Computed values

At the r²SCAN+U level, Cu$_{2}$WO$_{5}$ [No. 12] shows a volume of the conventional unit cell (Z = 4) of 430.7 Å³.
At the PBE level, V [Im-3m] shows a unit-cell volume of 26.90 Å³ and a number of atoms in the cell of 2.
At the r2SCAN level, MoWIr4Al2 [P4/mmm, no. 123] shows a unit cell volume of 113.3 Å³, a number of formula units Z of 1 and a volume per atom of 14.16 Å³.
According to PET-OMAD-S (machine-learned potential), Sc8P4SeS3 [Fmm2] has a unit cell volume of 1147 Å³, a number of formula units Z of 4 and a volume per atom of 17.92 Å³.
At the MACE-MPA-0 (machine-learned potential) level, Fe5Co3 [Im-3m] shows a unit-cell volume of 187.2 Å³ and a number of atoms in the cell of 16.
According to r2SCAN, Li$_{2}$O$_{2}$ [No. 189] has a cell volume (Z = 3) of 96.36 Å³.
At the GFN1-xTB (tight binding) level, GaAl3P3As [R3m] shows a unit cell volume (hexagonal axes) of 520.0 Å³, a number of formula units Z of 3 and a volume per atom of 21.67 Å³.
At the r²SCAN+rVV10 level, GaPBr [No. 166] shows a unit-cell volume (hexagonal axes) of 446.6 Å³ and a number of formula units Z of 6.
At the r2SCAN level, KLiZnO$_{2}$ [No. 12] shows a conventional cell volume of 255.0 Å³, a number of atoms in the cell of 20 and a volume per atom of 12.75 Å³.
According to PET-MAD-S 1.6+D3(BJ) (machine-learned potential), Li$_{2}$MgCdSb$_{2}$ [No. 115] has a unit cell volume of 143.7 Å³ and a number of formula units Z of 1.
At the r²SCAN+rVV10 level, RbLiAc$_{2}$S$_{4}$ [No. 63] shows a cell volume of 937.0 Å³, a number of atoms in the cell of 32 and a volume per atom of 29.28 Å³.
At the PET-MAD-S 1.6+D3(BJ) (machine-learned potential) level, ZnHg$_{2}$Te$_{3}$ [No. 36] shows a unit-cell volume of 776.0 Å³ and a number of atoms in the cell of 24.